| formula | space group | method | spin-Hall conductivity (SHC) at the r²SCAN level [ħ/e S/cm] | r²SCAN intrinsic SHC for a spin current polarized along its flow direction [ħ/e S/cm] |
|---|---|---|---|---|
| trigonal In₃SbTe₂ (indium antimony telluride) | P3̄m1, no. 164 | r2SCAN, intrinsic part, bands filled at 300 K | 141 | 20 |